Simulation summary

r²SCAN run on As1 C1 Zr2 [R-3m, #166] finished: magnetic moment = 0.00 μB/atom
GGA-PBE run on hcp Y [P63/mmc] finished: lowest optical phonon at the zone centre (negative if imaginary) = 87.48 cm⁻¹
r²SCAN+U run on Al3 Cr2 O12 V3 [R3, #146] (remark: the magnetic order is undecided) finished: largest atomic moment = 2.41 μB, magnetisation = 0.12 T, lead of parallel spins over the best other order = -25 meV per magnetic atom
r²SCAN+rVV10 run on Cs1 In1 Po2 [I4/mcm, #140] finished: shear modulus = 10 GPa, Young's modulus = 26 GPa
PET-OMAD-S (machine-learned potential) run on Ga3P2N [P3m1] finished: bulk modulus = 96 GPa
PET-OMAD-S (machine-learned potential) run on scheelite-type CaMoO4 [I41/a] finished: shear modulus (Hill average) = 35.17 GPa, Young's modulus (Hill average) = 92.19 GPa, elastic constant C11 = 140.9 GPa, elastic constant C12 = 66.17 GPa, elastic constant C13 = 49.28 GPa, elastic constant C33 = 124.1 GPa [expt.: shear modulus 39.9 GPa (powellite, single crystal, 298 K, isotropic average), Young's modulus 103 GPa, C11 145 GPa (tetragonal 4/m, single crystal), C12 65 GPa (powellite, single crystal, 298 K), C13 44.6 GPa (single crystal), C33 126 GPa (single crystal, 293 K)]
LDA run on O1 Ti1 [P-6m2, #187], (11-20) facet, 5.6 Å film finished: work function = 3.47 eV [expt.: O1 Ti1 (phase not stated): work function 4.7 eV (photoemission spectroscopy)]
derived from perturbation theory for the dielectric response (r²SCAN) run on Sc1 Se2 Tl1 [R-3m, #166] finished: largest principal refractive index = 3.11, largest principal Born charge of Sc = 4.43 e
r²SCAN run on Al3 Mo1 [Pm-3m, #221] finished: lowest optical phonon at the zone centre (negative if imaginary) = 215.0 cm⁻¹
G0W0@r²SCAN (with r²SCAN's spin-orbit coupling added) run on Al2 Ba1 Se4 [P4/nbm, #125] finished: theoretical least direct gap by G0W0 with spin-orbit coupling = 4.77 eV, theoretical excess of the least direct gap over the band gap by G0W0 with spin-orbit coupling = 0.11 eV
r²SCAN run on Nb5Ga3 [I4/mcm] finished: density = 8.32 g/cm³, energy above competing phases = 10 meV/atom, cohesive energy = 5.50 eV/atom, states at Fermi level = 0.52 per eV per atom
PBEsol+DMFT at 600 K with a fixed double counting, paramagnetic run on Co2 Fe1 Ni1 Se8 [P-1, #2], double counting: fixed, kelvin: 600 finished: paramagnet's gap by DMFT = 0.0 eV, mass enhancement by DMFT = 2.1, electronic heat capacity coefficient γ by DMFT, per formula unit = 49.7 mJ/(mol K²), paramagnet's largest lasting local moment along one axis by DMFT = 0.7 μB, largest instantaneous local moment along one axis by DMFT = 1.63 μB
r²SCAN run on Cu1 Y1 Zn1 [Pnma, #62] finished: shear modulus = 18 GPa, Young's modulus = 51 GPa
GGA-PBEsol run on Ir1 Ru1 [P4/mmm, #123] finished: lattice constant a = 2.681 Å, lattice constant c = 3.804 Å, density = 17.80 g/cm³, mean distance to the nearest neighbour = 2.681 Å
phonons alone in r²SCAN, at 300 K run on Mg4As2N [I4/mmm] finished: mean free path of electrons at 300 K in r2SCAN = 4.0 nm
r²SCAN+rVV10 run on S1 Se1 Ta1 [P-3m1, #164] (remark: the magnetic order is undecided) finished: largest atomic moment = 0.34 μB, magnetisation = 0.14 T, size of the spin polarisation at Fermi level = 42 %, lead of parallel spins over the best other order = 0.0 meV per magnetic atom